Computed values

KCo2S2 (I4/mmm) was studied in r²SCAN, where its conventional cell volume equals 184.4 Å³ and its number of atoms in the cell equals 10. CaSnN2 (I-42d) was studied in HSE06, where its unit cell volume equals 253.1 Å³, its number of formula units Z equals 4 and its volume per atom equals 15.82 Å³. Within r2SCAN+D3(BJ), AgBrCl (Cm) is found to have a cell volume of 153.7 Å³ and a number of atoms in the cell of 6. Cs2ZrTe3 (C2/m) was studied in PBE, where its unit cell volume equals 1241 Å³ and its number of atoms in the cell equals 24.